At the DFT-r2SCAN level, Bi1 O6 Rh1 Sr1 [P-31c] shows a maximum integrated spin magnetization within an atomic sphere of 0.89 Bohr magnetons.